DFT results

DFT (r2SCAN) predicts that Ag2 In1 Y2 (P4/mbm, tetragonal) has a number of electrons in occupied 5p states per In atom of 2.6 and an occupied In 5p band center relative to the Fermi level of -2.00 eV.